| crystal | symmetry | system | functional | remark | γ_surf [J m-2] |
|---|---|---|---|---|---|
| C3CsN3Ru | I-43m | (411) slab | r²SCAN+rVV10 | may be polar | 0.90 |